Formula	Symmetry	Theory	Remark	K/G	Longitudinal wave speed cL [km/s]	S-wave velocity VS [km/s]	Average sound speed v_avg [km/s]	Debye temperature TD [K]	Glass limit of κ_lat [W/mK]
Zr4PdAg	Cmmm	r2SCAN	metallic, and in good metals electrons carry most of the heat	2.57	4.82	2.44	2.73	297	0.72
tetragonal AgFe₂Pd₃	No. 123	r2SCAN	metallic, and in good metals electrons carry most of the heat	3.34	4.64	2.15	2.42	295	0.84
hexagonal B₂Ga₃Ir₆Sn₂	No. 189	r2SCAN	metallic, and in good metals electrons carry most of the heat	2.23	4.93	2.61	2.92	352	0.92
cubic GaIn₈Pt₃	No. 221	r2SCAN	metallic, and in good metals electrons carry most of the heat	2.79	3.67	1.81	2.03	215	0.51
cation-ordered rock-salt lithium orthoniobate	-	r2SCAN	-	1.61	6.91	4.03	4.47	633	1.9
Cu3(PF6)F6	Im-3m	r2SCAN	-	2.89	6.05	2.94	3.31	416	1.2
tetragonal AgBaGa₂Ir	No. 123	r2SCAN	metallic, and in good metals electrons carry most of the heat	2.74	3.87	1.92	2.15	221	0.51
Ti4Cu2In5	P2/m	r2SCAN	metallic, and in good metals electrons carry most of the heat	1.62	4.97	2.89	3.21	362	0.86
triclinic C₄H₆CdO₆	No. 2	r2SCAN+rVV10	-	2.32	4.39	2.29	2.57	359	1.1
tetragonal Ga₂Ni₉Ru	No. 123	r2SCAN	metallic, and in good metals electrons carry most of the heat	2.21	5.89	3.13	3.49	464	1.3
tetragonal Cd₂MgSe₄Zn	No. 82	r2SCAN+rVV10	-	3.11	4.00	1.90	2.14	214	0.49
6H-perovskite Ba₃Ir₂NaO₉	-	r2SCAN	-	2.74	4.28	2.12	2.38	291	0.80
π-phase Cr₃NNi₂	-	r2SCAN	metallic, and in good metals electrons carry most of the heat	1.44	6.37	3.82	4.23	570	1.6
triclinic C₁₂H₁₀Cl₂HgN₂O₄	No. 2	r2SCAN+rVV10	-	2.72	3.23	1.60	1.80	242	0.73
tetragonal ordered MgIn₀.₅Al₀.₅	No. 123	r2SCAN	metallic, and in good metals electrons carry most of the heat	1.98	4.84	2.66	2.96	321	0.75
triclinic Ti₂Zr₁₃	No. 2	r2SCAN	metallic, and in good metals electrons carry most of the heat	1.95	5.12	2.83	3.15	333	0.75
BaSrSiSe4	P21/m	r2SCAN+rVV10	-	2.17	3.47	1.86	2.07	201	0.42
orthorhombic CrTiV₂	No. 71	r2SCAN	metallic, and in good metals electrons carry most of the heat	1.93	5.46	3.02	3.37	415	1.1
monoclinic Ag₃GeP₇	No. 11	r2SCAN	-	2.04	5.10	2.78	3.10	344	0.83
monoclinic Au₃Pd₄Ti₂	No. 12	r2SCAN	metallic, and in good metals electrons carry most of the heat	2.96	4.48	2.16	2.43	289	0.78
monoclinic Bi₅O₁₂Rh₂	No. 12	r2SCAN	metallic, and in good metals electrons carry most of the heat	2.65	4.83	2.42	2.71	334	0.92
Sc4CoRh3	Pmmm	r2SCAN	metallic, and in good metals electrons carry most of the heat	2.17	5.60	2.99	3.34	392	1.0
tetragonal AgMnPd₂	No. 123	r2SCAN	metallic, and in good metals electrons carry most of the heat	3.08	4.41	2.10	2.36	282	0.77
Ba4Rh3ZrO12	R-3m	r2SCAN	metallic, and in good metals electrons carry most of the heat	2.61	5.37	2.70	3.03	375	1.0